Computed values

According to BEEF-vdW, Mg4Cu2In (R-3m, No. 166) has a volume of the unit cell (hexagonal axes, 21 atoms) of 410.2 Å³.

At the r2SCAN level, SiO2 (P21/c) shows a volume of the unit cell of 344.2 Å³, a number of formula units Z of 8 and a volume per atom of 14.34 Å³.

At the r2SCAN level, YAg3S2Cl2 (R-3m, No. 166) shows a volume of the unit cell (hexagonal axes, Z = 3) of 511.2 Å³.

At the r²SCAN+rVV10 level, BaLa9As8SeS (R3m, No. 160) shows a volume of the unit cell (hexagonal axes) of 1773 Å³ and a number of atoms in the cell of 60.

At the MACE-MPA-0 (machine-learned potential) level, NbZr2TiO8 (C222) shows a volume of the unit cell of 330.8 Å³ and a number of formula units Z of 2.

At the PBE level, TaVTe8 (P422) shows a volume of the unit cell of 298.3 Å³ and a number of atoms in the cell of 10.

According to r2SCAN, Ga3Al2O6(AsO4) (R-3) has a volume of the unit cell (hexagonal axes, Z = 6) of 964.8 Å³ and a volume per atom of 10.05 Å³.

At the MACE-MPA-0 (machine-learned potential) level, Co4AlSiO8 (F-43m, No. 216) shows a volume of the unit cell of 563.2 Å³, a number of formula units Z of 4 and a volume per atom of 10.06 Å³.

According to r2SCAN, ZrNTe (R-3m, No. 166) has a volume of the unit cell (hexagonal axes, Z = 6) of 384.7 Å³.

At the r2SCAN level, Li3CuO3 (P42/mnm, No. 136) shows a volume of the unit cell of 267.1 Å³ and a number of formula units Z of 4.

According to PBEsol, IrCu (I41/amd, No. 141) has a volume of the unit cell of 102.6 Å³, a number of atoms in the cell of 8 and a volume per atom of 12.82 Å³.

According to PBE, TiTaNbC3 (Imm2, No. 44) has a volume of the unit cell of 131.5 Å³, a number of formula units Z of 2 and a volume per atom of 10.96 Å³.